Computed values

CuRu9Fe2 (No. 123)
functional: r2SCAN meta-GGA
remark: doubtful
conventional cell volume (12 atoms): 159.8 Å³

Ga2InTi9N3 (No. 164)
functional: r2SCAN meta-GGA
conventional cell volume: 211.1 Å³
number of atoms in the cell: 15

ZrTlN2 (No. 194)
functional: r2SCAN meta-GGA
conventional cell volume (Z = 2): 118.9 Å³

Cu3Fe (No. 123)
functional: r2SCAN meta-GGA
conventional cell volume (Z = 1): 47.22 Å³

GaAg2O4 (No. 141)
functional: r2SCAN meta-GGA
conventional cell volume: 366.8 Å³
number of formula units Z: 4

LiI (Fm-3m)
functional: GGA-PBE
conventional cell volume: 217.9 Å³
number of formula units Z: 4

K2Si2O5 (No. 199)
functional: r2SCAN meta-GGA
conventional cell volume (Z = 4): 583.9 Å³

CuPdLa2 (No. 38)
functional: MACE-MPA-0 (machine-learned potential)
conventional cell volume (Z = 2): 205.8 Å³
volume per atom: 25.72 Å³